{"formula": "YHg3", "sg": "P63/mmc", "xc": "r2SCAN meta-GGA", "density [g/cm³]": 12.27, "energy above competing phases [meV/atom]": -42, "cohesive energy [eV/atom]": 1.80, "states at Fermi level [per eV per atom]": 0.47}
{"formula": "trigonal titanium aluminide", "sg": "P-3m1, #164", "case": "m/n superlattice, m = 4, n = 4", "xc": "DFT (PBEsol)", "density of states within about 0.4 eV of the Fermi level [states/eV per atom]": 0.868}